Computed values

SrZnV2O7 (strontium zinc vanadium oxide) in P21/c, (10-2) surface plane, top layer O, then O and O
functional: r²SCAN
surface energy: 0.59 J/m2

C13H11ClO4 in P-1
functional: r2SCAN+rVV10
C 2p orbital occupancy per atom: 2.7
occupied C 2p band center relative to the valence band maximum: -5.11 eV
H 1s orbital occupancy per atom: 0.7
occupied H 1s band center relative to the valence band maximum: -5.35 eV
O 2p orbital occupancy per atom: 4.5
occupied O 2p band center relative to the valence band maximum: -4.13 eV

HgGaCl4 in P-1, at 2 GPa
functional: HSE06+D3
calculated lowest direct bandgap: 3.980 eV

Ag7AlF12 (silver aluminum fluoride) in P-1
functional: r2SCAN shifted to the HSE06 gap
calculated excess of the optical onset over the energy gap: 0.00 eV
direct optical absorption onset E_onset at 10 μm⁻¹: 1.21 eV
linear absorption coefficient (direct transitions, 589 nm): 23 per μm
maximum theoretical PV efficiency for a 0.5-micrometer-thick absorber (direct absorption only): 33.3 %

ZrTiFe4 in F-43m
functional: GGA-PBEsol
smallest principal value of the phonon-limited resistivity tensor at 300 K: 34.77 μΩ cm
average current spin polarisation with electron–phonon scattering alone: 38 %
abs(mean current spin polarization), e–ph scattering only: 38 %
phonon-limited current spin polarization P, maximized over direction: 38 %

Ge5S2SeTe2 in C2/m
functional: PET-OMat-S (machine-learned potential)
frequency of the lowest Γ-point optical mode (negative values denote imaginary frequencies): -121.6 cm^-1

Ga2SiS in P-3m1
functional: r2SCAN+rVV10
density ρ: 3.90 g/cm³
decomposition energy ΔE_d (compound minus competing phases): 172 meV atom⁻¹
atomisation energy per atom: 3.70 eV/atom
density of states at the Fermi level: 0.17 per eV per atom

Rh2IrGe4 (rhodium iridium germanide) in C2/m
functional: r²SCAN
Rh 4d orbital occupancy per atom: 8.4
occupied Rh 4d band centre relative to E_F: -2.80 eV
Ir 5d orbital occupancy per atom: 8.1
occupied Ir 5d band centre relative to E_F: -3.29 eV
Ge 4s orbital occupancy per atom: 1.5
occupied Ge 4s band centre relative to E_F: -8.68 eV

C10H10Br2Cu2N2 in P-1
functional: r2SCAN+rVV10
elastic constant C44: 13.7 GPa
elastic constant C55: 4.4 GPa
elastic constant C66: 7.0 GPa
elastic constant C14: -1.2 GPa
elastic constant C15: 1.1 GPa
elastic constant C16: 1.2 GPa

MnNiSeS in Pmm2, uniaxial ε_[010] = +2%, ε_⊥ = 0
functional: r2SCAN-L
N(E) within ~0.2 eV of E_F: 0.593 states/eV per atom
⟨v_F⟩: 2.859 10⁵ m/s

intermetallic Ti2Cu2Al in P42/mnm
functional: r²SCAN
ΔE_f: -0.27 eV/atom

Hg2SnS2Br2 in P21/c
functional: r2SCAN+rVV10 with independent particles and HSE06's gap, where absorption reaches 1 per μm
remark: by direct transitions alone, 0.26 eV above the indirect gap
absorption onset (α = 1 μm⁻¹): 2.95 eV

beta-SbO2, Cl(O) defect, 8f site at (0.19, 0.45, 0.68), most favorable growth conditions for the defect
functional: r2SCAN with HSE06 band edges
formation energy (E_F = E_g/2): 2.09 eV

amorphous 80ZrO2·20HfO2
functional: r2SCAN+rVV10
remark: a learned potential made the glass
density ρ: 6.24 g/cm³

DyAl3Cl12 (dysprosium aluminum chloride) in P3112
functional: r²SCAN
NLO coefficient d_powder: 0.11 pm/V
largest second-harmonic generation d coefficient for all-parallel polarisations: 0.16 pm/V
nonlinear optical Miller delta δ_M: 0.034 pm/V

a-Ga13Ge25Sb32Se30
functional: r2SCAN+rVV10
remark: a learned potential made the glass; this method failed its lab check; its conductivities tend to be low
thermal conductivity at 600 K from Allen-Feldman theory: 0.187 W/(m K)